r²SCAN gives hexagonal lanthanum oxysulfide [P-3m1, no. 164] a computed EP at the smallest direct gap of 0.05 eV. r²SCAN predicts that orthorhombic SiP2 [Pnma] has a computed EP at the smallest direct gap of 0.07 eV. r2SCAN+rVV10 predicts that SiBr2Cl4 [C2] (gap: HSE06, wavelength: 366, thickness: 500) has a computed EP at the smallest direct gap of 2.58 eV. r2SCAN+rVV10 gives MgZn2BN3 [P63mc] a computed EP at the smallest direct gap of 0.00 eV.